Simulation summary

At the r2SCAN level, Ta0.79Cu0.15Ti0.06 metallic glass (remark: a learned potential made the glass; some cells are partly ordered; this method failed its lab check) shows a κe + κL at 600 K of 10.5 W/m·K.